Simulation summary

When LiH9C5O2 in P21/c, no. 14 is calculated with r²SCAN+rVV10, the bulk modulus B is 13 GPa.
When Ga2AlN3 in Cmc21, no. 36 is calculated with r2SCAN, the bulk modulus B is 202 GPa.
When Y2Bi in I4/mmm, no. 139 is calculated with r²SCAN+rVV10, the bulk modulus B is 56 GPa.
When Ta4N5 in I4/m is calculated with r2SCAN, the bulk modulus B is 313 GPa.
We ran EAM (force field) on TaPd in Pm-3m, no. 221 (remark: doubtful: the cell is unstable against strain in DFT) and found that its bulk modulus B is 211 GPa.
When Mg2MnVO4 in R-3m, no. 166 is calculated with r²SCAN+U, the bulk modulus B is 169 GPa.
We ran r²SCAN+D4 on Ge3As2Te6 in R-3m and found that its bulk modulus B is 39 GPa.
When AlGe14Si in R3m, no. 160 is calculated with r2SCAN, the bulk modulus B is 70 GPa.